Computed values

IrO4Ru in I4_1md
functional: r2SCAN meta-GGA
V_zz(Ru): 11.4 ×10²¹ V/m²
unsigned quadrupole coupling constant (QCC) of Ru: 127 MHz
max. NQR freq. (Ru): 35.3 MHz

WSi3/a-HfSiO4 interface
functional: r2SCAN meta-GGA
remark: a learned potential made the glass; this method failed a lab check: effective work function on HfO₂
effective gate work function φ_m,eff: 4.38 eV